{"formula": "MgAg₂GeS₄", "sg": "Pmn2₁", "xc": "r2SCAN+SOC", "undoped Seebeck coefficient with scattering by density of states (900 K) [μV/K]": -840}
{"formula": "HgCdTeSe", "sg": "R3m", "xc": "HSE06+SOC", "undoped Seebeck coefficient with scattering by density of states (300 K) [μV/K]": -192, "undoped Seebeck coefficient with scattering by density of states (600 K) [μV/K]": -113, "undoped Seebeck coefficient with scattering by density of states (900 K) [μV/K]": -88}
{"formula": "PtS (platinous sulfide)", "sg": "P4₂/mmc", "xc": "HSE06+SOC", "undoped Seebeck coefficient with scattering by density of states (900 K) [μV/K]": -461}
{"formula": "Ag₃PSe₄", "sg": "Pmn2₁", "xc": "HSE06+SOC", "undoped Seebeck coefficient with scattering by density of states (900 K) [μV/K]": -752}
{"formula": "orthorhombic osmium diboride", "sg": "Pmmn", "xc": "r2SCAN+SOC", "remark": "The undoped crystal's own electrons and holes change the coefficient by 10 μV/K or more up to 10²¹ per cm³ at 300 K, up to 10²¹ at 600 K and up to 10²¹ at 900 K, and the second set's often at heavier doping and lower temperature too. Those values, of which some even have their sign reversed, hang on the overlap, and on giving electrons and holes the same relaxation time. r2SCAN can close a real gap. HSE06 gives these bands no gap", "undoped Seebeck coefficient with scattering by density of states (300 K) [μV/K]": 3, "undoped Seebeck coefficient with scattering by density of states (600 K) [μV/K]": 7, "undoped Seebeck coefficient with scattering by density of states (900 K) [μV/K]": 11}
{"formula": "CaLa2Te4", "sg": "I-42d", "xc": "r2SCAN+SOC", "undoped Seebeck coefficient with scattering by density of states (900 K) [μV/K]": 164}
{"formula": "Ba3Sb2P", "sg": "P-62m", "xc": "HSE06+SOC", "undoped Seebeck coefficient with scattering by density of states (300 K) [μV/K]": -633, "undoped Seebeck coefficient with scattering by density of states (600 K) [μV/K]": -333, "undoped Seebeck coefficient with scattering by density of states (900 K) [μV/K]": -260}
{"formula": "Pd3Bi2S2", "sg": "C2/m", "xc": "HSE06+SOC", "undoped Seebeck coefficient with scattering by density of states (300 K) [μV/K]": -10, "undoped Seebeck coefficient with scattering by density of states (600 K) [μV/K]": -13, "undoped Seebeck coefficient with scattering by density of states (900 K) [μV/K]": -13}